DFT results

formula & symmetry & method & electronic density of states N(E$_F$) with SO coupling [per eV per atom] \\
\hline
Sc$_6$MgBi$_2$ & P$\bar{6}$2m & r²SCAN & 0.83 \\